Computed values

When α-Sc is calculated with r2SCAN, the conventional cell volume is 49.83 Å³, the number of atoms in the cell is 2 and the volume per atom is 24.91 Å³. We ran r2SCAN+D4 on SbSBrCl<sub>6</sub> (space group No. 2) and found that its conventional cell volume is 537.5 Å³ and its number of atoms in the cell is 18.